Compound; Symmetry; Case; Functional; Remark; Result
CsTmZnSe3; Cmcm; zinc vacancy (VZn); r2SCAN+rVV10 with HSE06 band edges; further charges may be stable; "ZPL energy for electron capture by the -1 charge state 1.97 eV; reorganisation energy λ for electron capture by a centre of charge -1 0.60 eV; mean phonon energy E_ph for capture of an electron by the -1 charge state 15 meV; Huang–Rhys factor (lower bound) for electron capture in the -1 charge state 39.8; classical barrier for nonradiative electron capture in the -1 charge state 0.79 eV; PL peak position for radiative electron capture by the -1 charge state 1.38 eV"
Sn3GeO8; Immm; nitrogen atom occupying an oxygen lattice site (NO), site multiplicity 4, Wyckoff letter h, frac. coords 0 0.2 0.5; r2SCAN with HSE06 band edges; -; "ZPL energy for hole capture by the -1 charge state 2.32 eV; structural relaxation energy after a defect of charge -1 captures a hole 0.97 eV; ⟨ħω⟩ (h⁺ capture, initial q = -1) 56 meV; lower limit of the Huang-Rhys parameter for hole capture at q = -1 17.1; classical NMP hole-capture barrier (initial charge state -1) 0.47 eV; emission maximum assuming radiative hole capture by a center of charge -1 1.35 eV"
ferroelectric orthorhombic HfO2; -; interstitial manganese (Mn_i); hybrid DFT (HSE06); -; ZPL energy for electron capture by the +3 charge state 3.55 eV
Ca3In2As4; Pnnm; arsenic vacancy (VAs), Wyckoff site 4g, x = 0.26, y = 0.57, z = 0; r2SCAN+rVV10 with HSE06 band edges; -; "ZPL energy for electron capture by the +1 charge state 0.50 eV; reorganisation energy λ for electron capture by a centre of charge +1 0.34 eV; mean phonon energy E_ph for capture of an electron by the +1 charge state 17 meV; Huang–Rhys factor (lower bound) for electron capture in the +1 charge state 20.3; classical barrier for nonradiative electron capture in the +1 charge state 0.02 eV"
SrSnSi3O9; P-6c2; silicon-on-tin antisite defect (SiSn); r2SCAN with HSE06 band edges; -; "ZPL energy for electron capture by the +1 charge state 4.58 eV; reorganisation energy λ for electron capture by a centre of charge +1 1.47 eV; mean phonon energy E_ph for capture of an electron by the +1 charge state 83 meV; Huang–Rhys factor (lower bound) for electron capture in the +1 charge state 17.7; classical barrier for nonradiative electron capture in the +1 charge state 1.65 eV; PL peak position for radiative electron capture by the +1 charge state 3.11 eV"
SrBe3O4; P-62c; oxygen self-interstitial (O_i); r2SCAN with HSE06 band edges; -; "ZPL energy for electron capture by the -1 charge state 3.52 eV; reorganisation energy λ for electron capture by a centre of charge -1 1.53 eV; PL peak position for radiative electron capture by the -1 charge state 1.99 eV; full width at half maximum of the emission band at 300 K for electron capture at charge -1 0.83 eV"
HT-clinoenstatite MgSiO3; -; oxygen vacancy (VO), 8f site at (0.12, 0.25, 0.16); r2SCAN with HSE06 band edges; further charges may be stable; "ZPL energy for electron capture by the +1 charge state 3.63 eV; reorganisation energy λ for electron capture by a centre of charge +1 1.54 eV; mean phonon energy E_ph for capture of an electron by the +1 charge state 75 meV; Huang–Rhys factor (lower bound) for electron capture in the +1 charge state 20.5; classical barrier for nonradiative electron capture in the +1 charge state 0.71 eV; PL peak position for radiative electron capture by the +1 charge state 2.09 eV"
Cs3LiTi7O16; P1; aluminum atom occupying a titanium lattice site (AlTi), site at 0.2 0.1 0.62, multiplicity 1, Wyckoff letter a; r2SCAN with HSE06 band edges; -; "ZPL energy for electron capture by the 0 charge state 3.51 eV; reorganisation energy λ for electron capture by a centre of charge 0 1.37 eV; mean phonon energy E_ph for capture of an electron by the 0 charge state 58 meV; Huang–Rhys factor (lower bound) for electron capture in the 0 charge state 23.8; classical barrier for nonradiative electron capture in the 0 charge state 0.83 eV; PL peak position for radiative electron capture by the 0 charge state 2.14 eV"
γ-GaSe; R3m; I on Se's site, site 3a at 0 0 0.29; r2SCAN+rVV10 with HSE06 band edges; -; "ZPL energy for hole capture by the 0 charge state 1.27 eV; structural relaxation energy after a defect of charge 0 captures a hole 0.74 eV; ⟨ħω⟩ (h⁺ capture, initial q = 0) 16 meV; lower limit of the Huang-Rhys parameter for hole capture at q = 0 47.3; classical NMP hole-capture barrier (initial charge state 0) 0.10 eV; emission maximum assuming radiative hole capture by a center of charge 0 0.54 eV"
CdZn3Se4; P-43m; chromium atom occupying a zinc lattice site (CrZn); r2SCAN with HSE06 band edges; -; "ZPL energy for electron capture by the +1 charge state 1.37 eV; reorganisation energy λ for electron capture by a centre of charge +1 0.33 eV; mean phonon energy E_ph for capture of an electron by the +1 charge state 22 meV; Huang–Rhys factor (lower bound) for electron capture in the +1 charge state 14.6; classical barrier for nonradiative electron capture in the +1 charge state 0.84 eV; PL peak position for radiative electron capture by the +1 charge state 1.05 eV"
Ba2In2O5; Ima2; O vacancy, site 8c at 0.01 0.75 0.25; r2SCAN with HSE06 band edges; further charges may be stable; "ZPL energy for hole capture by the +1 charge state 1.74 eV; structural relaxation energy after a defect of charge +1 captures a hole 0.55 eV; ⟨ħω⟩ (h⁺ capture, initial q = +1) 45 meV; lower limit of the Huang-Rhys parameter for hole capture at q = +1 12.1; classical NMP hole-capture barrier (initial charge state +1) 0.65 eV; emission maximum assuming radiative hole capture by a center of charge +1 1.19 eV"
α-AlF3; R-3c; interstitial tantalum (Ta_i); r2SCAN with HSE06 band edges; -; "ZPL energy for electron capture by the +3 charge state 5.72 eV; mean phonon energy E_ph for capture of an electron by the +3 charge state 42 meV"